Computed values

When RbUO3 in Pm-3m (temperature: 300) is calculated with HSE06, the Γ_4ph/Γ_total of heat-carrying modes (300 K, BTE, HSE06) is 9.7 % and the Λ at κ_cum/κL = 0.5 (HSE06 phonon BTE, 300 K) is 9.0 nm.